Computed values

[HSE06 hybrid DFT] tetragonal intermetallic Sc2Pd2Pb (space group P4/mbm), -3% equibiaxial strain in (110): strain energy per atom = 18.14 meV/atom, mean in-plane stress σ∥ (positive = tensile) = -5.331 GPa